Task: estimate the SevenNet-l3i5 (machine-learned potential) result for Pb<sub>2</sub>Zr<sub>2</sub>SSe<sub>5</sub> (space group Amm2, orthorhombic).
Answer: unit cell volume 609.9 Å³, number of formula units Z 2 and volume per atom 30.50 Å³

Task: estimate the PBEsol result for GeTe<sub>2</sub> (space group Pa-3, cubic).
Answer: unit cell volume (Z = 4) 352.8 Å³ and volume per atom 29.40 Å³

Task: estimate the r²SCAN+rVV10 result for CsSi<sub>4</sub>(SeH)<sub>3</sub>Se<sub>7</sub> (space group P-1, triclinic).
Answer: unit cell volume (36 atoms) 940.0 Å³

Task: estimate the vdW-DF result for Ge<sub>2</sub>V<sub>2</sub>O<sub>5</sub> (space group P-3m1, trigonal).
Answer: unit cell volume (Z = 1) 116.0 Å³ and volume per atom 12.88 Å³